First-principles data

| Formula | Space group | Theory | Second-order elastic constant C11 [GPa] | Second-order elastic constant C12 [GPa] | Second-order elastic constant C13 [GPa] | Second-order elastic constant C22 [GPa] | Second-order elastic constant C23 [GPa] | Second-order elastic constant C33 [GPa] |
|---|---|---|---|---|---|---|---|---|
| Sr2CaSn6 | C2/m | r2SCAN | 48.7 | 28.9 | 22.2 | 65.6 | 31.9 | 66.9 |